Formula & Symmetry & System & Functional & Remark & Result \\
\hline
Te$_2$SO$_7$ & Pmn2$_1$ & self-trapped hole polaron & r2SCAN+rVV10 & The perfect crystal gains by a distortion that a defect or a carrier set off in another calculation, so it is probably unstable at 0 K, and these numbers are for the undistorted form & trapping energy 0.44 eV; level above valence band 1.60 eV; distortion energy 1.16 eV \\
Al$_8$SbAs$_7$ & F-43m & electron self-trapping & DFT-r2SCAN & no self-trapped carrier was found & trapping energy 0.00 eV \\